{"formula": "tetragonal KBiTiO4", "sg": "#129", "xc": "DFT-PBEsol", "volume of the unit cell [Å³]": 193.2, "number of atoms in the cell": 14, "volume per atom [Å³]": 13.80}
{"formula": "hexagonal Re2GaC", "sg": "#194", "xc": "DFT-r2SCAN", "volume of the unit cell [Å³]": 99.36, "number of formula units Z": 2, "volume per atom [Å³]": 12.42}
{"formula": "trigonal LaLuO3", "sg": "#156", "xc": "r²SCAN+rVV10", "volume of the conventional unit cell [Å³]": 71.36, "number of atoms in the cell": 5}
{"formula": "tetragonal BaAu2Ga6", "sg": "#123", "xc": "DFT-r2SCAN", "conventional cell volume (9 atoms) [Å³]": 187.0, "volume per atom [Å³]": 20.78}
{"formula": "triclinic GdLu7Mo12O48", "sg": "#1", "xc": "DFT-r2SCAN", "unit-cell volume (68 atoms) [Å³]": 1099}
{"formula": "InGeP", "sg": "R3m", "xc": "OFR2", "volume of the conventional unit cell (hexagonal axes) [Å³]": 201.4, "number of atoms in the cell": 9}
{"formula": "orthorhombic Mn5Pd6Cu", "sg": "#71", "xc": "DFT-r2SCAN", "cell volume V (Z = 2) [Å³]": 347.3, "volume per atom [Å³]": 14.47}
{"formula": "anatase TiO2", "xc": "GFN1-xTB (tight binding)", "conventional cell volume [Å³]": 122.1, "number of atoms in the cell": 12}